DFT results

| crystal | symmetry | method | result |
|---|---|---|---|
| 10H-zinc(II) sulfide | P6<sub>3</sub>mc | r2SCAN | powder SHG coefficient 6.08 pm/V; largest nonlinear optical coefficient d with fundamental and second harmonic polarised in the same direction 11.5 pm/V; Miller's delta 0.070 pm/V |
| NaGe2N3 | Cmc21 | r2SCAN | powder SHG coefficient 3.68 pm/V; largest nonlinear optical coefficient d with fundamental and second harmonic polarised in the same direction 4.92 pm/V; Miller's delta 0.075 pm/V |
| ZnSnAsP | Cc | r2SCAN | powder SHG coefficient 119 pm/V; largest nonlinear optical coefficient d with fundamental and second harmonic polarised in the same direction 188 pm/V; Miller's delta 0.091 pm/V |
| Be<sub>5</sub>Te<sub>3</sub>Se<sub>2</sub> | I-4m2 | r2SCAN | powder SHG coefficient 4.50 pm/V; largest nonlinear optical coefficient d with fundamental and second harmonic polarised in the same direction 6.15 pm/V; Miller's delta 0.028 pm/V |
| YBiO<sub>2</sub>S | P3m1 | r2SCAN | powder SHG coefficient 20.7 pm/V; largest nonlinear optical coefficient d with fundamental and second harmonic polarised in the same direction 30.9 pm/V; Miller's delta 0.120 pm/V |
| lithium metagermanate | Cmc2<sub>1</sub> | r2SCAN | powder SHG coefficient 0.36 pm/V; largest nonlinear optical coefficient d with fundamental and second harmonic polarised in the same direction 0.60 pm/V; Miller's delta 0.056 pm/V |
| HoCuS2 | Pnma | r2SCAN | powder SHG coefficient 0.00 pm/V; largest nonlinear optical coefficient d with fundamental and second harmonic polarised in the same direction 0.00 pm/V |
| Cs<sub>3</sub>(BH<sub>4</sub>)(B<sub>12</sub>H<sub>12</sub>) | P23 | r2SCAN | powder SHG coefficient 0.02 pm/V; largest nonlinear optical coefficient d with fundamental and second harmonic polarised in the same direction 0.03 pm/V; refractive index n 1.541; Miller's delta 0.007 pm/V |
| selenium(IV) oxide | Cc | r2SCAN | powder SHG coefficient 4.53 pm/V; largest nonlinear optical coefficient d with fundamental and second harmonic polarised in the same direction 10.9 pm/V; Miller's delta 0.287 pm/V |
| CaZnO<sub>2</sub> | Pna2<sub>1</sub> | r2SCAN | powder SHG coefficient 1.89 pm/V; largest nonlinear optical coefficient d with fundamental and second harmonic polarised in the same direction 3.99 pm/V; Miller's delta 0.115 pm/V |
| Mg2ZnS3 | Cc | r2SCAN | powder SHG coefficient 2.75 pm/V; largest nonlinear optical coefficient d with fundamental and second harmonic polarised in the same direction 4.07 pm/V; Miller's delta 0.081 pm/V |
| CsGeI3 | R3m | r2SCAN | powder SHG coefficient 111 pm/V; largest nonlinear optical coefficient d with fundamental and second harmonic polarised in the same direction 157 pm/V; Miller's delta 0.565 pm/V |
| zinc-blende GeSi | F-43m | r2SCAN | powder SHG coefficient 4.85 pm/V; largest nonlinear optical coefficient d with fundamental and second harmonic polarised in the same direction 6.62 pm/V; refractive index n 3.597; Miller's delta 0.003 pm/V |
| LaY<sub>15</sub>O<sub>24</sub> | C2 | r2SCAN | powder SHG coefficient 0.18 pm/V; largest nonlinear optical coefficient d with fundamental and second harmonic polarised in the same direction 0.31 pm/V; Miller's delta 0.008 pm/V |